r²SCAN+rVV10 run on trigonal Fr3H2Br (P-3m1, #164) finished: mean Bader effective charge Q_B of Fr = 0.79 e, mean Bader effective charge Q_B of H = -0.76 e, mean Bader effective charge Q_B of Br = -0.83 e
r²SCAN run on orthorhombic Sr2PO3N (Pnma, #62), (101) facet, outermost layer 2 O, subsurface Sr, from the bulk band edges finished: surface ionization potential (IP) = 4.51 eV
DD-r²SCANH run on trigonal BaBiAsO6 (P312, #149) finished: calculated E_g^dir = 4.345 eV
r²SCAN+U+rVV10 run on monoclinic KCuMgCl5 (C2/c, #15) finished: Cu–Cl nearest-neighbor distance = 2.25 Å, Mg–Cl nearest-neighbor distance = 2.41 Å, K–Cl nearest-neighbor distance = 3.07 Å
HSE06 + spin-orbit coupling run on cubic HfW2O8 (P213, #198), electron carriers finished: maximum S²σ/τ at 300 K = 11 ×10¹⁰ W/(m K² s), maximum S²σ/τ at 600 K = 12 ×10¹⁰ W/(m K² s), maximum S²σ/τ at 900 K = 11 ×10¹⁰ W/(m K² s)
r²SCAN with HSE06 band edges run on monoclinic La2ScAlO6 (P21/c, #14), substitutional Eu impurity at the La site finished: zero-phonon line for hole capture in charge state -1 = 3.00 eV, relaxation energy for hole capture in charge state -1 = 0.72 eV, mean energy of the phonons coupled to hole capture by a centre of charge -1 = 55 meV, lower bound on the Huang–Rhys factor S for hole capture in charge state -1 = 13.2, classical NMP hole-capture barrier (initial charge state -1) = 1.79 eV, E_em (radiative h⁺ capture, initial charge -1) = 2.28 eV
r²SCAN run on orthorhombic Y2Co2Zn (Immm, #71) finished: formation energy from the elements = -0.18 eV/atom
r²SCAN shifted to the HSE06 gap run on Ra2PtThO6 (Fm-3m) finished: long-wavelength index of refraction = 2.18, high-frequency dielectric constant = 4.76, refractive index at a wavelength of 589 nm = 2.24, Abbe number = 29, threshold energy for direct absorption of 1 per micrometer = 4.71 eV, calculated energy difference ΔE (absorption onset minus band gap) = 0.79 eV
r²SCAN+SOC run on TiV2Sn (P42/mmc), Nb substituting for Ti, 25% Nb (remark: doubtful: the cells may differ in a second way, such as a distortion that only some of them made, so their differences needn't come from the stated change) finished: electronic DOS in a window of about ±0.4 eV centered on the Fermi energy = 1.251 states/eV per atom
r²SCAN run on triclinic Zr7O11N2 (P1, #1) (remark: signs depend on the cell's orientation) finished: Pockels coefficient r33 = -1.90 pm/V, Pockels coefficient r23 = 1.66 pm/V, Pockels coefficient r13 = 1.66 pm/V, Pockels coefficient r51 = 1.24 pm/V, Pockels coefficient r11 = -0.94 pm/V, Pockels coefficient r42 = 0.66 pm/V
r²SCAN run on rhombohedral Y4Mn3Ga4Al (R3m, #160) finished: density = 5.78 g cm⁻³, decomposition energy (negative if stable) = 128 meV/atom, E_coh per atom = 3.87 eV/atom, N(E_F) = 0.59 per eV per atom
r²SCAN run on monoclinic Ti4Pt2Zn5 (P2/m, #10) finished: average volume of titanium atoms by Bader partitioning = 11.5 Å3, average volume of platinum atoms by Bader partitioning = 20.5 Å3, average volume of zinc atoms by Bader partitioning = 16.7 Å3
a dielectric-dependent hybrid + spin-orbit coupling run on interface of SrSnxTi1−xO3 (x = 0.25) with LaGaO3 on SrTiO3(001) (remark: this method failed a lab check: barrier for electrons) finished: conduction band discontinuity ΔE_c (positive if higher in LaGaO3) = 1.94 eV
r²SCAN+rVV10 run on trigonal AuInSb (P3m1, #156) finished: V_zz(In) = 1.16 ×10²¹ V/m², η_Q(In) = 0.00, In quadrupolar coupling magnitude = 21.7 MHz, highest NQR transition frequency for In = 3.62 MHz
r²SCAN run on tetragonal AgCdBeInTe4 (I-4, #82) finished: shear modulus = 18 GPa, Young's modulus (Y) = 48 GPa
r²SCAN + spin-orbit coupling run on orthorhombic YOF (Fddd, #70), p-type conduction finished: S at carrier concentration 1e+18 cm⁻³ and T = 300 K = 700 μV K⁻¹, S at carrier concentration 1e+19 cm⁻³ and T = 300 K = 502 μV K⁻¹, S at carrier concentration 1e+20 cm⁻³ and T = 300 K = 309 μV K⁻¹, S at carrier concentration 1e+21 cm⁻³ and T = 300 K = 149 μV K⁻¹
PBEsol run on PdSi2 (C2/m) finished: formation energy from the elements = -0.28 eV/atom
r²SCAN run on SrCaLa2 (R3m) finished: formation energy from the elements = 0.03 eV/atom
r²SCAN+rVV10 run on SiNF (Pmn21) finished: distance to the convex hull = 13 meV/atom, E_coh per atom = 5.71 eV/atom, density = 3.01 g cm⁻³
r²SCAN run on Nd3AlO6 (Cmc21) finished: K_0 = 139 GPa
r²SCAN+rVV10 shifted to the HSE06 gap run on Rb2Sc2HfS6 (C2/m) finished: n(589 nm, E ⊥ ab) = 2.27, index of refraction along a at a wavelength of 589 nm = 2.52, b-axis refractive index at 589 nm = 2.52
r²SCAN+U run on Cu3Mn3Te2O16 (Cm) finished: Drude plasma energy ħΩ_p = 0.87 eV, root-mean-square Fermi velocity = 1.52 ×10⁵ m/s, ρ_0 × λ = 104 ×10⁻¹⁶ Ω m², lowest plasma frequency ω_p = 0.28 eV, largest principal plasma frequency = 1.37 eV, ρλ along the most favorable axis = 45.3 ×10⁻¹⁶ Ω m²
PBEsol run on hexagonal Fe3Sn2Ge (P6/mmm, #191), spins up-up-down finished: average nearest-neighbor distance = 2.556 Å
r²SCAN run on cubic TiW3N4 (Pm-3m, #221), (310) facet (remark: perhaps lowered by a distortion) finished: surface energy γ = 0.41 J m-2
r²SCAN run on Zr3Rh2Si4 (C2/m) finished: resistivity × MFP, worst axis = 38.9 ×10⁻¹⁶ Ω m²
HSE06 + spin-orbit coupling run on interface of In0.5625Al0.25Ga0.1875As with InxAl1−xAs (x = 0.5625) on InP(001) finished: conduction band discontinuity ΔE_c (positive if higher in In0.5625Al0.4375As) = 0.217 eV, valence band discontinuity ΔE_v (positive if higher in In0.5625Al0.25Ga0.1875As) = 0.0950 eV, calculated energy gap of In0.5625Al0.25Ga0.1875As = 0.981 eV, calculated energy gap of In0.5625Al0.4375As = 1.29 eV
WC run on orthorhombic Nb2CuSi2 (Immm, #71), (100) facet, 5.5 Å film finished: electronic DOS in a window of about ±0.2 eV centered on the Fermi energy = 1.127 states/eV per atom
r²SCAN run on orthorhombic YMn2AsN (Cmcm, #63) finished: mean atomic volume = 15.0 Å3/atom
r²SCAN run on triclinic BaPd(IO3)4 (P1, #1) finished: maximum Pockels coefficient r_max = 11.8 pm/V, maximum electro-optic figure of merit n³r = 108 pm/V, maximum n³r/ε with ε along the applied field = 11.2 pm/V
r²SCAN run on MgCuIn (P-62m) finished: average volume of magnesium atoms by Bader partitioning = 6.5 Å3, average volume of copper atoms by Bader partitioning = 21.7 Å3, average volume of indium atoms by Bader partitioning = 26.1 Å3
r²SCAN run on tetragonal ZnSb2O4 (P42/mbc, #135) finished: shear modulus = 18 GPa, Young's modulus (Y) = 49 GPa
r²SCAN run on ScZr5 (P-62m) finished: resistivity × MFP, worst axis = 21.9 ×10⁻¹⁶ Ω m²